r²SCAN+U+rVV10 gives trigonal MgNi(OH)2Cl2 (P3m1, No. 156) an effective mass of conduction electrons within the a–b plane of 3.3 m_e.
r2SCAN meta-GGA gives trigonal K3NaCu2F9 (P-3m1, No. 164) an effective mass of conduction electrons within the a–b plane of 16 m_e and an electron effective mass me* along the c direction of 48 m_e.
r²SCAN+U gives monoclinic Sm3Ti3O8Se2 (P21/m, No. 11) an effective electron mass in the b direction of 0.89 m_e, a me* along a of 3.1 m_e and an effective electron mass along c* of 44 m_e.
r²SCAN+U+rVV10 predicts that Cs2NiO2 (I4/mmm) has an effective mass of conduction electrons within the a–b plane of 35 m_e.
r²SCAN+rVV10 predicts that orthorhombic BaLaAuTeSe2 (Cmcm, No. 63) has a me* along a of 0.50 m_e, an electron effective mass me* along the c direction of 1.2 m_e and an effective electron mass in the b direction of 1.3 m_e.
r²SCAN+U gives monoclinic CuV3(PO4)4 (Pm, No. 6) an effective electron mass in the b direction of 1.5 m_e and a me* along a of 3.0 m_e.
r²SCAN+rVV10 gives monoclinic TlCuTiTe3 (P21/m, No. 11) an effective electron mass in the b direction of 0.39 m_e, a me* (16° from [100]) of 1.9 m_e and an effective electron mass at 16° to the ab-plane normal of 4.7 m_e.
r²SCAN+U predicts that Sr2CrOsO6 (R-3) has an effective mass of conduction electrons within the a–b plane of 2.2 m_e and an electron effective mass me* along the c direction of 2.1 m_e.
r²SCAN+U gives YMnW2O8 (P1) an effective mass of electrons at an angle of 9° to [111] of 5.3 m_e, an effective mass of electrons at an angle of 18° to [11−1] of 7.4 m_e and an effective mass of electrons at an angle of 23° to [1−10] of 8.0 m_e.
r²SCAN+rVV10 predicts that monoclinic TaF5 (tantalum pentafluoride) (C2/m, No. 12) has an effective electron mass in the b direction of 3.2 m_e, a me* (17° from [100]) of 3.2 m_e and an effective electron mass at 17° to the ab-plane normal of 38 m_e.
r²SCAN+U predicts that monoclinic Rb4Fe2O5 (C2/c, No. 15) has an electron effective mass along [101] of 0.69 m_e, an effective mass of electrons at an angle of 2° to [10−1] of 0.78 m_e and an effective electron mass in the b direction of 1.0 m_e.
r²SCAN+U predicts that triclinic MnInF4 (P-1, No. 2) has an effective mass of electrons at an angle of 13° to [110] of 0.41 m_e, an effective mass of electrons at an angle of 13° to [1−1−1] of 2.4 m_e and an effective mass of electrons at an angle of 10° to [101] of 3.6 m_e.
r²SCAN+rVV10 gives monoclinic C10H2N4O8Pb3 (C2/c, No. 15) a conduction-band effective mass 19° off the bc-plane normal of 1.9 m_e, an effective electron mass in the b direction of 3.7 m_e and an effective electron mass at 19° to the c direction of 11 m_e.
r2SCAN meta-GGA predicts that RbTlBe2F8 (C2/m) has an effective electron mass in the b direction of 1.1 m_e, a me* along a of 1.4 m_e and an effective electron mass along c* of 4.6 m_e.
r2SCAN meta-GGA gives tetragonal NaCa2AcO4 (I4/mmm, No. 139) an effective mass of conduction electrons within the a–b plane of 0.77 m_e and an electron effective mass me* along the c direction of 0.52 m_e.
r2SCAN meta-GGA gives monoclinic Ca2SiO4 (C2S) (C2, No. 5) an effective electron mass in the b direction of 0.48 m_e, an effective mass of electrons at an angle of 4° to [10−1] of 0.49 m_e and an effective mass of electrons at an angle of 16° to [101] of 0.53 m_e.